crystal; symmetry; functional; min. optical phonon freq. at Γ (imag. as negative) [cm⁻¹]; coefficient of linear expansion at 300 K averaged over the three principal axes [ppm/K]; average Grüneisen parameter at 300 K; constant-pressure heat capacity at 300 K [J/(mol K)]; standard entropy at 298.15 K [J/(mol K)]
HfMo2; Fd-3m; PET-OMAD-S (machine-learned potential); 130.8; 5.085; 1.247; 71.31; 102.63